Calculated properties

Crystal  Method  Remark  Vibrational specific heat (harmonic, T = 500 K) [J g⁻¹ K⁻¹]  Vibrational specific heat (harmonic, T = 600 K) [J g⁻¹ K⁻¹]
amorphous Zr₀.₃₆Hf₀.₂₆Nb₀.₂₃Sr₀.₁₅Ox  r²SCAN+rVV10  a learned potential made the glass  0.456  0.471